Calculated properties

[PBEsol+DMFT] TaVPt6 (Cmmm, #65), (001) biaxial strain, ε = +1.6%: Sommerfeld coefficient γ = 16.936 mJ/(mol K²)
[PBEsol+DMFT] Hf2ZrNbN4 (P4mm, #99): Sommerfeld coefficient γ = 6.472 mJ/(mol K²)
[PBEsol+DMFT] TiPtAl2 (P4/mmm, #123): Sommerfeld coefficient γ = 3.488 mJ/(mol K²)
[PBEsol+DMFT] Hf4NbN4 (I4/m), at 5 GPa: Sommerfeld coefficient γ = 6.993 mJ/(mol K²)
[PBEsol+DMFT] vanadium phosphide (VP) (I41md, #109): Sommerfeld coefficient γ = 0.576 mJ/(mol K²)
[PBEsol+DMFT] TaCoCuAl (Pmm2, #25): Sommerfeld coefficient γ = 8.104 mJ/(mol K²)
[PBEsol+DMFT] trichromium silicide (Cr3Si) (Fm-3m, #225), under uniaxial strain of +0.8% in the [001] direction: Sommerfeld coefficient γ = 16.768 mJ/(mol K²)
[PBEsol+DMFT] B2 VRu: Sommerfeld coefficient γ = 10.072 mJ/(mol K²)
[PBEsol+DMFT] BC2V6 (R-3), +0.5% biaxial strain in the (0001) plane: Sommerfeld coefficient γ = 24.111 mJ/(mol K²)
[PBEsol+DMFT] CoRh (Pnma): Sommerfeld coefficient γ = 18.594 mJ/(mol K²)
[PBEsol+DMFT] Mn23C6 (Fm-3m, #225), P = 1.5 GPa: Sommerfeld coefficient γ = 159.56 mJ/(mol K²)
[PBEsol+DMFT] Ta3NbRu3Co (Amm2, #38): Sommerfeld coefficient γ = 20.920 mJ/(mol K²)
[PBEsol+DMFT] NbZrCN (R3m, #160): Sommerfeld coefficient γ = 3.500 mJ/(mol K²)
[PBEsol+DMFT] Ba2RhAu (R3m, #160): Sommerfeld coefficient γ = 5.220 mJ/(mol K²)
[PBEsol+DMFT] Ni5Al3 (Cmmm), +1% biaxial strain in the (100) plane: Sommerfeld coefficient γ = 13.656 mJ/(mol K²)
[PBEsol+DMFT] Ni2Sn3, (0001) surface slab, thickness ~12 Å, Ge replacing the outermost Sn atoms: Sommerfeld coefficient γ = 7.215 mJ/(mol K²)
[PBEsol+DMFT] Ti2TaSiGe5 (C2, #5): Sommerfeld coefficient γ = 7.218 mJ/(mol K²)
[PBEsol+DMFT] NbW3S7Te (P3m1, #156): Sommerfeld coefficient γ = 7.37 mJ/(mol K²)
[PBEsol+DMFT] HfZr2Ag, (110) surface slab, thickness ~9 Å, Ti replacing the outermost Zr atoms: Sommerfeld coefficient γ = 25.640 mJ/(mol K²)
[PBEsol+DMFT] VRuCuAu (Pmmm, #47): Sommerfeld coefficient γ = 17.868 mJ/(mol K²)
[PBEsol+DMFT] PbNb2S6 (P-31m), on the lattice of PbRu2S6: Sommerfeld coefficient γ = 17.262 mJ/(mol K²)
[PBEsol+DMFT] NbS2 (R-3m): Sommerfeld coefficient γ = 5.265 mJ/(mol K²); vs measured: NbS2 (phase not stated): Sommerfeld coefficient 10.71 mJ/(mol K²)
[PBEsol+DMFT] Ti2Cr2CN3(11-20) (R-3m, #166), 7.4 Å thick: Sommerfeld coefficient γ = 16.016 mJ/(mol K²)
[PBEsol+DMFT] Nb2RuSi2 (P4/mbm), (100) surface, 6.1 Å film: Sommerfeld coefficient γ = 10.580 mJ/(mol K²)